Computed values

CrNi5Rh2 (space group I4/mmm) by r²SCAN → site moments (Cr) -2.78 μB, site moments (Rh) 0.74 μB